First-principles data

| formula | space group | theory | result |
|---|---|---|---|
| W2B2C | Imm2 | N12 | conventional cell volume 94.73 Å³; number of formula units Z 2; volume per atom 9.473 Å³ |
| Ti$_2$AgAu | Pmma | DFT-r2SCAN | volume of the unit cell 134.4 Å³; number of formula units Z 2 |
| LiCu$_3$Se$_3$ | C2/m | r2SCAN+rVV10 | unit cell volume 498.1 Å³; number of atoms in the cell 28 |
| LuCr2AlO6 | R3 | DFT-PBEsol | unit cell volume (hexagonal axes, 30 atoms) 303.9 Å³ |